Measurements on Ga2O3 (β, C2/m) find a defect level below the conduction band of 0.01 eV (for Sn, donor, activation energy). With r²SCAN with HSE06 band edges, we obtain for tin substituting for gallium in Rh2O3(II)-type Ga2O3 a transition level above valence band (+1/0) of 4.28 eV and a transition level below conduction band (+1/0) of 0.01 eV.